Calculated properties

Q: What does r2SCAN give for melilite-type Ba2ZnGe2O7?
A: The powder SHG coefficient is 0.07 pm/V, the maximum SHG coefficient d for parallel pump and harmonic polarizations is 0.09 pm/V and the nonlinear optical Miller delta δM is 0.007 pm/V.